DFT results

When Rb2Ag2HfTe4 in C2/m is calculated with DFT-r2SCAN, the average Ag-site bond length (6 nearest neighbors) is 2.867 Å.